C8H5Mn2NO8 (P-1) / r²SCAN+rVV10 / electron band mass: 19.00 m0
CsCd2Cl5 (Cmcm) / r²SCAN+rVV10 / electron band mass: 0.48 m0
GaTaO4 (C2/m) / DFT (PBEsol) (remark: doubtful) / electron band mass: 1.49 m0
Li3NbSeTe3 (R3m) / r2SCAN meta-GGA / electron band mass: 0.85 m0
CsNaMgO2 (C2/c) / DFT (PBEsol) / electron band mass: 0.32 m0
RaAmO3 (R-3c) / r2SCAN meta-GGA / electron band mass: 3.10 m0
Cu2HgSnTe2Se2 (C2) / HSE06 + SOC / electron band mass: 0.06 m0
Ag2CuFeF7 (C2/c) / r²SCAN+U / electron band mass: 14.00 m0